Formula & Space group & Functional & Remark & Result \\
\hline
KCuHfS$_3$ & Cmcm & r2SCAN + spin-orbit coupling & The undoped crystal's own electrons and holes change the coefficient by 10 μV/K or more up to 10¹⁸ per cm³ at 900 K, and the second set's often at heavier doping and lower temperature too. Those values hang on the gap, and on giving electrons and holes the same relaxation time. r2SCAN usually makes a gap too narrow. HSE06 gives these bands a gap of 1.64 eV & undoped conductivity over relaxation time (a, 600 K) 0.0022 ×10¹⁸ per Ω m s; undoped conductivity over relaxation time (a, 900 K) 0.089 ×10¹⁸ per Ω m s; undoped conductivity over relaxation time (b, 600 K) 1.9e-05 ×10¹⁸ per Ω m s; undoped conductivity over relaxation time (b, 900 K) 0.00050 ×10¹⁸ per Ω m s; undoped conductivity over relaxation time (c, 600 K) 0.00041 ×10¹⁸ per Ω m s; undoped conductivity over relaxation time (c, 900 K) 0.016 ×10¹⁸ per Ω m s \\
ScAuGe & P6$_3$mc & r2SCAN + spin-orbit coupling & The undoped crystal's own electrons and holes change the coefficient by 10 μV/K or more up to 10²⁰ per cm³ at 300 K, up to 10²⁰ at 600 K and up to 10²⁰ at 900 K, and the second set's often at heavier doping and lower temperature too. Those values, of which some even have their sign reversed, hang on the overlap, and on giving electrons and holes the same relaxation time. r2SCAN can close a real gap. HSE06 gives these bands no gap & undoped conductivity over relaxation time (300 K) 26 ×10¹⁸ per Ω m s; undoped conductivity over relaxation time (600 K) 32 ×10¹⁸ per Ω m s; undoped conductivity over relaxation time (900 K) 38 ×10¹⁸ per Ω m s \\
Rh$_2$(SO$_4$)$_3$ & R$\bar{3}$ & r2SCAN + spin-orbit coupling & The holes are so heavy that they may hop rather than move in bands, which the calculation assumes & undoped conductivity over relaxation time (a, 900 K) 3.4e-05 ×10¹⁸ per Ω m s; undoped conductivity over relaxation time (c, 900 K) 3.2e-05 ×10¹⁸ per Ω m s \\
Cu2MgSnSe4 & P-42m & r2SCAN + spin-orbit coupling & The undoped crystal's own electrons and holes change the coefficient by 10 μV/K or more up to 10²⁰ per cm³ at 300 K, up to 10²¹ at 600 K and up to 10²¹ at 900 K, and the second set's often at heavier doping and lower temperature too. Those values, of which some even have their sign reversed, hang on the overlap, and on giving electrons and holes the same relaxation time. r2SCAN can close a real gap. HSE06 gives these bands a gap of 0.40 eV & undoped conductivity over relaxation time (a, 300 K) 5.4 ×10¹⁸ per Ω m s; undoped conductivity over relaxation time (a, 600 K) 8.3 ×10¹⁸ per Ω m s; undoped conductivity over relaxation time (a, 900 K) 12 ×10¹⁸ per Ω m s; undoped conductivity over relaxation time (c, 300 K) 4.4 ×10¹⁸ per Ω m s; undoped conductivity over relaxation time (c, 600 K) 7.0 ×10¹⁸ per Ω m s; undoped conductivity over relaxation time (c, 900 K) 11 ×10¹⁸ per Ω m s \\
HgAs$_2$ & P$\bar{3}$m1 & r2SCAN + spin-orbit coupling & The undoped crystal's own electrons and holes change the coefficient by 10 μV/K or more up to 10¹⁸ per cm³ at 300 K, up to 10¹⁹ at 600 K and up to 10²⁰ at 900 K, and the second set's often at heavier doping and lower temperature too. Those values, of which some even have their sign reversed, hang on the gap, and on giving electrons and holes the same relaxation time. r2SCAN usually makes a gap too narrow. HSE06 gives these bands a gap of 0.26 eV & undoped conductivity over relaxation time (a, 300 K) 0.092 ×10¹⁸ per Ω m s; undoped conductivity over relaxation time (a, 600 K) 1.4 ×10¹⁸ per Ω m s; undoped conductivity over relaxation time (a, 900 K) 4.4 ×10¹⁸ per Ω m s; undoped conductivity over relaxation time (c, 300 K) 0.20 ×10¹⁸ per Ω m s; undoped conductivity over relaxation time (c, 600 K) 2.9 ×10¹⁸ per Ω m s; undoped conductivity over relaxation time (c, 900 K) 8.9 ×10¹⁸ per Ω m s \\
ordered Sb$_2$Se$_{2.25}$S$_{0.75}$ & P$\bar{1}$ & r2SCAN + spin-orbit coupling & The undoped crystal's own electrons and holes change the coefficient by 10 μV/K or more up to 10¹⁸ per cm³ at 900 K, and the second set's often at heavier doping and lower temperature too. Those values hang on the gap, and on giving electrons and holes the same relaxation time. r2SCAN usually makes a gap too narrow. In the DFT code and without spin-orbit coupling, HSE06 gives these bands a gap of 1.48 eV & undoped conductivity over relaxation time (best conducting, 600 K) 0.00050 ×10¹⁸ per Ω m s; undoped conductivity over relaxation time (best conducting, 900 K) 0.029 ×10¹⁸ per Ω m s; undoped conductivity over relaxation time (second, 600 K) 0.00015 ×10¹⁸ per Ω m s; undoped conductivity over relaxation time (second, 900 K) 0.0086 ×10¹⁸ per Ω m s; undoped conductivity over relaxation time (third, 600 K) 4.8e-05 ×10¹⁸ per Ω m s; undoped conductivity over relaxation time (third, 900 K) 0.0026 ×10¹⁸ per Ω m s \\
CuInZrSeS$_2$ & Cmcm & r2SCAN + spin-orbit coupling & The undoped crystal's own electrons and holes change the coefficient by 10 μV/K or more up to 10¹⁸ per cm³ at 600 K and up to 10¹⁹ at 900 K, and the second set's often at heavier doping and lower temperature too. Those values hang on the gap, and on giving electrons and holes the same relaxation time. r2SCAN usually makes a gap too narrow & undoped conductivity over relaxation time (300 K) 1.3e-05 ×10¹⁸ per Ω m s; undoped conductivity over relaxation time (600 K) 0.021 ×10¹⁸ per Ω m s; undoped conductivity over relaxation time (900 K) 0.31 ×10¹⁸ per Ω m s \\
Ag$_9$BS$_6$ & P1 & r2SCAN + spin-orbit coupling & The undoped crystal's own electrons and holes change the coefficient by 10 μV/K or more up to 10¹⁸ per cm³ at 600 K and up to 10¹⁹ at 900 K, and the second set's often at heavier doping and lower temperature too. Those values, of which some even have their sign reversed, hang on the gap, and on giving electrons and holes the same relaxation time. r2SCAN usually makes a gap too narrow. HSE06 gives these bands a gap of 1.17 eV & undoped conductivity over relaxation time (600 K) 0.016 ×10¹⁸ per Ω m s; undoped conductivity over relaxation time (900 K) 0.23 ×10¹⁸ per Ω m s \\
Ag$_2$Si$_2$O$_5$ & Pbcn & r2SCAN + spin-orbit coupling & - & undoped conductivity over relaxation time (a, 900 K) 0.00049 ×10¹⁸ per Ω m s; undoped conductivity over relaxation time (b, 900 K) 0.00042 ×10¹⁸ per Ω m s; undoped conductivity over relaxation time (c, 900 K) 0.00034 ×10¹⁸ per Ω m s \\
OsSi$_2$ & C2/m & r2SCAN + spin-orbit coupling & The undoped crystal's own electrons and holes change the coefficient by 10 μV/K or more up to 10²⁰ per cm³ at 300 K, up to 10²⁰ at 600 K and up to 10²¹ at 900 K, and the second set's often at heavier doping and lower temperature too. Those values hang on the overlap, and on giving electrons and holes the same relaxation time. HSE06 gives these bands a gap of 0.24 eV & undoped conductivity over relaxation time (best conducting, 300 K) 31 ×10¹⁸ per Ω m s; undoped conductivity over relaxation time (best conducting, 600 K) 42 ×10¹⁸ per Ω m s; undoped conductivity over relaxation time (best conducting, 900 K) 55 ×10¹⁸ per Ω m s; undoped conductivity over relaxation time (second, 300 K) 12 ×10¹⁸ per Ω m s; undoped conductivity over relaxation time (second, 600 K) 17 ×10¹⁸ per Ω m s; undoped conductivity over relaxation time (second, 900 K) 23 ×10¹⁸ per Ω m s \\
Ca3LaP2N & Immm & r2SCAN + spin-orbit coupling & The undoped crystal's own electrons and holes change the coefficient by 10 μV/K or more up to 10¹⁸ per cm³ at 900 K, and the second set's often at heavier doping and lower temperature too. Those values hang on the gap, and on giving electrons and holes the same relaxation time. r2SCAN usually makes a gap too narrow. HSE06 gives these bands a gap of 1.41 eV & undoped conductivity over relaxation time (a, 600 K) 0.0015 ×10¹⁸ per Ω m s; undoped conductivity over relaxation time (a, 900 K) 0.045 ×10¹⁸ per Ω m s; undoped conductivity over relaxation time (b, 600 K) 0.0017 ×10¹⁸ per Ω m s; undoped conductivity over relaxation time (b, 900 K) 0.058 ×10¹⁸ per Ω m s; undoped conductivity over relaxation time (c, 600 K) 0.00035 ×10¹⁸ per Ω m s; undoped conductivity over relaxation time (c, 900 K) 0.011 ×10¹⁸ per Ω m s \\
BiOSe & I4/mmm & r2SCAN + spin-orbit coupling & The undoped crystal's own electrons and holes change the coefficient by 10 μV/K or more up to 10¹⁹ per cm³ at 600 K and up to 10²⁰ at 900 K, and the second set's often at heavier doping and lower temperature too. Those values, of which some even have their sign reversed, hang on the gap, and on giving electrons and holes the same relaxation time. r2SCAN usually makes a gap too narrow. HSE06 gives these bands a gap of 0.86 eV & undoped conductivity over relaxation time (300 K) 0.00042 ×10¹⁸ per Ω m s; undoped conductivity over relaxation time (600 K) 0.17 ×10¹⁸ per Ω m s; undoped conductivity over relaxation time (900 K) 1.5 ×10¹⁸ per Ω m s \\
cristobalite-like GeSe$_2$ & I$\bar{4}$2d & r2SCAN + spin-orbit coupling & - & undoped conductivity over relaxation time (a, 900 K) 0.00013 ×10¹⁸ per Ω m s; undoped conductivity over relaxation time (c, 900 K) 0.00015 ×10¹⁸ per Ω m s \\
Ga2SbP & I-42d & HSE06 + spin-orbit coupling & - & undoped conductivity over relaxation time (900 K) 0.00085 ×10¹⁸ per Ω m s \\
GeP$_3$ & R$\bar{3}$m & r2SCAN + spin-orbit coupling & The undoped crystal's own electrons and holes change the coefficient by 10 μV/K or more up to 10²¹ per cm³ at 300 K, up to 10²¹ at 600 K and up to 10²¹ at 900 K, and the second set's often at heavier doping and lower temperature too. Those values hang on the overlap, and on giving electrons and holes the same relaxation time. r2SCAN can close a real gap. HSE06 gives these bands no gap & undoped conductivity over relaxation time (a, 300 K) 300 ×10¹⁸ per Ω m s; undoped conductivity over relaxation time (a, 600 K) 300 ×10¹⁸ per Ω m s; undoped conductivity over relaxation time (a, 900 K) 300 ×10¹⁸ per Ω m s; undoped conductivity over relaxation time (c, 300 K) 540 ×10¹⁸ per Ω m s; undoped conductivity over relaxation time (c, 600 K) 540 ×10¹⁸ per Ω m s; undoped conductivity over relaxation time (c, 900 K) 540 ×10¹⁸ per Ω m s \\
alpha-SnO & P4/nmm & HSE06 + spin-orbit coupling & - & undoped conductivity over relaxation time (a, 300 K) 0.018 ×10¹⁸ per Ω m s; undoped conductivity over relaxation time (a, 600 K) 0.59 ×10¹⁸ per Ω m s; undoped conductivity over relaxation time (a, 900 K) 2.3 ×10¹⁸ per Ω m s; undoped conductivity over relaxation time (c, 300 K) 0.015 ×10¹⁸ per Ω m s; undoped conductivity over relaxation time (c, 600 K) 0.46 ×10¹⁸ per Ω m s; undoped conductivity over relaxation time (c, 900 K) 1.8 ×10¹⁸ per Ω m s \\
Ga$_3$AsS$_3$ & Cm & r2SCAN + spin-orbit coupling & - & undoped conductivity over relaxation time (best conducting, 900 K) 0.0071 ×10¹⁸ per Ω m s; undoped conductivity over relaxation time (second, 900 K) 0.0038 ×10¹⁸ per Ω m s; undoped conductivity over relaxation time (third, 900 K) 0.0014 ×10¹⁸ per Ω m s \\
In$_3$AsSe$_3$ & Pmn2$_1$ & r2SCAN + spin-orbit coupling & The undoped crystal's own electrons and holes change the coefficient by 10 μV/K or more up to 10¹⁸ per cm³ at 600 K and up to 10¹⁹ at 900 K, and the second set's often at heavier doping and lower temperature too. Those values, of which some even have their sign reversed, hang on the gap, and on giving electrons and holes the same relaxation time. r2SCAN usually makes a gap too narrow. HSE06 gives these bands a gap of 1.01 eV & undoped conductivity over relaxation time (c, 300 K) 4.2e-05 ×10¹⁸ per Ω m s; undoped conductivity over relaxation time (c, 600 K) 0.022 ×10¹⁸ per Ω m s; undoped conductivity over relaxation time (c, 900 K) 0.22 ×10¹⁸ per Ω m s \\
Bi$_2$O$_2$S & I4/mmm & r2SCAN + spin-orbit coupling & The undoped crystal's own electrons and holes change the coefficient by 10 μV/K or more up to 10¹⁹ per cm³ at 900 K, and the second set's often at heavier doping and lower temperature too. Those values hang on the gap, and on giving electrons and holes the same relaxation time. r2SCAN usually makes a gap too narrow. HSE06 gives these bands a gap of 1.27 eV & undoped conductivity over relaxation time (600 K) 0.0023 ×10¹⁸ per Ω m s; undoped conductivity over relaxation time (900 K) 0.078 ×10¹⁸ per Ω m s \\
Cu$_2$ZrTeSe$_2$ & C2/m & r2SCAN + spin-orbit coupling & The undoped crystal's own electrons and holes change the coefficient by 10 μV/K or more up to 10¹⁸ per cm³ at 300 K, up to 10¹⁹ at 600 K and up to 10²⁰ at 900 K, and the second set's often at heavier doping and lower temperature too. Those values hang on the gap, and on giving electrons and holes the same relaxation time. r2SCAN usually makes a gap too narrow. HSE06 gives these bands a gap of 0.57 eV & undoped conductivity over relaxation time (third, 300 K) 0.011 ×10¹⁸ per Ω m s; undoped conductivity over relaxation time (third, 600 K) 0.18 ×10¹⁸ per Ω m s; undoped conductivity over relaxation time (third, 900 K) 0.52 ×10¹⁸ per Ω m s \\
LiBaP & P6$_3$/mmc & HSE06 + spin-orbit coupling & - & undoped conductivity over relaxation time (900 K) 0.00037 ×10¹⁸ per Ω m s \\
ScInS$_2$ & R$\bar{3}$m & HSE06 + spin-orbit coupling & - & undoped conductivity over relaxation time (600 K) 0.0023 ×10¹⁸ per Ω m s; undoped conductivity over relaxation time (900 K) 0.059 ×10¹⁸ per Ω m s \\
Al5P3Se3 & Pmm2 & HSE06 + spin-orbit coupling & - & undoped conductivity over relaxation time (a, 900 K) 0.00040 ×10¹⁸ per Ω m s; undoped conductivity over relaxation time (b, 900 K) 0.00014 ×10¹⁸ per Ω m s; undoped conductivity over relaxation time (c, 900 K) 0.00019 ×10¹⁸ per Ω m s \\
ordered Cd$_{0.2}$Zn$_{0.8}$Te$_{0.8}$S$_{0.2}$ & Imm2 & HSE06 + spin-orbit coupling & - & undoped conductivity over relaxation time (900 K) 4.5e-05 ×10¹⁸ per Ω m s \\
Ge$_7$Si$_{25}$ & P1 & r2SCAN + spin-orbit coupling & The undoped crystal's own electrons and holes change the coefficient by 10 μV/K or more up to 10¹⁹ per cm³ at 900 K, and the second set's often at heavier doping and lower temperature too. Those values hang on the gap, and on giving electrons and holes the same relaxation time. r2SCAN usually makes a gap too narrow. HSE06 gives these bands a gap of 1.04 eV & undoped conductivity over relaxation time (best conducting, 600 K) 0.012 ×10¹⁸ per Ω m s; undoped conductivity over relaxation time (best conducting, 900 K) 0.22 ×10¹⁸ per Ω m s; undoped conductivity over relaxation time (second, 600 K) 0.011 ×10¹⁸ per Ω m s; undoped conductivity over relaxation time (second, 900 K) 0.22 ×10¹⁸ per Ω m s; undoped conductivity over relaxation time (third, 600 K) 0.010 ×10¹⁸ per Ω m s; undoped conductivity over relaxation time (third, 900 K) 0.20 ×10¹⁸ per Ω m s \\
anti-K2NiF4-type Ca$_4$Bi$_2$O & - & r2SCAN + spin-orbit coupling & The undoped crystal's own electrons and holes change the coefficient by 10 μV/K or more up to 10¹⁸ per cm³ at 900 K, and the second set's often at heavier doping and lower temperature too. Those values hang on the gap, and on giving electrons and holes the same relaxation time. r2SCAN usually makes a gap too narrow. HSE06 gives these bands a gap of 0.87 eV & undoped conductivity over relaxation time (a, 300 K) 4.1e-06 ×10¹⁸ per Ω m s; undoped conductivity over relaxation time (a, 600 K) 0.0068 ×10¹⁸ per Ω m s; undoped conductivity over relaxation time (a, 900 K) 0.10 ×10¹⁸ per Ω m s; undoped conductivity over relaxation time (c, 300 K) 1.4e-06 ×10¹⁸ per Ω m s; undoped conductivity over relaxation time (c, 600 K) 0.0027 ×10¹⁸ per Ω m s; undoped conductivity over relaxation time (c, 900 K) 0.042 ×10¹⁸ per Ω m s \\
SnS & Cmcm & r2SCAN + spin-orbit coupling & The undoped crystal's own electrons and holes change the coefficient by 10 μV/K or more up to 10¹⁹ per cm³ at 900 K, and the second set's often at heavier doping and lower temperature too. Those values hang on the gap, and on giving electrons and holes the same relaxation time. r2SCAN usually makes a gap too narrow. HSE06 gives these bands a gap of 1.31 eV & undoped conductivity over relaxation time (a, 600 K) 0.0014 ×10¹⁸ per Ω m s; undoped conductivity over relaxation time (a, 900 K) 0.045 ×10¹⁸ per Ω m s; undoped conductivity over relaxation time (b, 600 K) 0.0017 ×10¹⁸ per Ω m s; undoped conductivity over relaxation time (b, 900 K) 0.057 ×10¹⁸ per Ω m s; undoped conductivity over relaxation time (c, 600 K) 0.00083 ×10¹⁸ per Ω m s; undoped conductivity over relaxation time (c, 900 K) 0.027 ×10¹⁸ per Ω m s \\
BeCdGe$_2$P$_4$ & I$\bar{4}$ & HSE06 + spin-orbit coupling & - & undoped conductivity over relaxation time (900 K) 0.00022 ×10¹⁸ per Ω m s \\
AlSnSe2 & I4/mcm & r2SCAN + spin-orbit coupling & The undoped crystal's own electrons and holes change the coefficient by 10 μV/K or more up to 10²¹ per cm³ at 300 K, up to 10²¹ at 600 K and up to 10²¹ at 900 K, and the second set's often at heavier doping and lower temperature too. Those values, of which some even have their sign reversed, hang on the overlap, and on giving electrons and holes the same relaxation time. r2SCAN can close a real gap. HSE06 gives these bands no gap & undoped conductivity over relaxation time (a, 300 K) 110 ×10¹⁸ per Ω m s; undoped conductivity over relaxation time (a, 600 K) 100 ×10¹⁸ per Ω m s; undoped conductivity over relaxation time (a, 900 K) 100 ×10¹⁸ per Ω m s; undoped conductivity over relaxation time (c, 300 K) 530 ×10¹⁸ per Ω m s; undoped conductivity over relaxation time (c, 600 K) 530 ×10¹⁸ per Ω m s; undoped conductivity over relaxation time (c, 900 K) 530 ×10¹⁸ per Ω m s \\
CoAuSe$_2$ & R$\bar{3}$m & r2SCAN + spin-orbit coupling & The undoped crystal's own electrons and holes change the coefficient by 10 μV/K or more up to 10²⁰ per cm³ at 300 K, up to 10²⁰ at 600 K and up to 10²¹ at 900 K, and the second set's often at heavier doping and lower temperature too. Those values, of which some even have their sign reversed, hang on the overlap, and on giving electrons and holes the same relaxation time. r2SCAN can close a real gap. HSE06 gives these bands a gap of 0.36 eV & undoped conductivity over relaxation time (300 K) 12 ×10¹⁸ per Ω m s; undoped conductivity over relaxation time (600 K) 16 ×10¹⁸ per Ω m s; undoped conductivity over relaxation time (900 K) 22 ×10¹⁸ per Ω m s \\
YWC$_2$ & Pnma & r2SCAN + spin-orbit coupling & The undoped crystal's own electrons and holes change the coefficient by 10 μV/K or more up to 10²¹ per cm³ at 300 K, up to 10²¹ at 600 K and up to 10²¹ at 900 K, and the second set's often at heavier doping and lower temperature too. Those values, of which some even have their sign reversed, hang on the overlap, and on giving electrons and holes the same relaxation time. r2SCAN can close a real gap. HSE06 gives these bands no gap & undoped conductivity over relaxation time (300 K) 180 ×10¹⁸ per Ω m s; undoped conductivity over relaxation time (600 K) 180 ×10¹⁸ per Ω m s; undoped conductivity over relaxation time (900 K) 180 ×10¹⁸ per Ω m s \\
wurtzite-stannite Cu2CdGeS4 & Pmn21 & r2SCAN + spin-orbit coupling & The undoped crystal's own electrons and holes change the coefficient by 10 μV/K or more up to 10¹⁹ per cm³ at 900 K, and the second set's often at heavier doping and lower temperature too. Those values hang on the gap, and on giving electrons and holes the same relaxation time. r2SCAN usually makes a gap too narrow. HSE06 gives these bands a gap of 1.67 eV & undoped conductivity over relaxation time (a, 600 K) 0.0020 ×10¹⁸ per Ω m s; undoped conductivity over relaxation time (a, 900 K) 0.051 ×10¹⁸ per Ω m s; undoped conductivity over relaxation time (b, 600 K) 0.0017 ×10¹⁸ per Ω m s; undoped conductivity over relaxation time (b, 900 K) 0.044 ×10¹⁸ per Ω m s; undoped conductivity over relaxation time (c, 600 K) 0.0020 ×10¹⁸ per Ω m s; undoped conductivity over relaxation time (c, 900 K) 0.052 ×10¹⁸ per Ω m s \\